Crystal; Space group; Functional; net magnetization [μ_B/atom]
O3PRb; No. 9; HSE06; 0.00